| Formula | Symmetry | Method | Remark | Result |
|---|---|---|---|---|
| tetragonal Ca₆VS₄O₄ | I4/mmm, No. 139 | SCAN+rVV10 | another spin order may be lower | net moment 1.00 μB/formula unit |
| orthorhombic In₂Al₃P₅ | Cmc2₁, No. 36 | DFT-r2SCAN | - | magnetic moment 0.00 μB/formula unit |
| rhombohedral Ag₂RuBr₆ | R3̄, No. 148 | PBEsol+SOC | - | net magnetic moment 1.84 μB/formula unit |
| RhCo2Cu2Al | Imm2 | DFT-HSE06 | another spin order may be lower | total magnetic moment per formula unit 4.67 μ_B |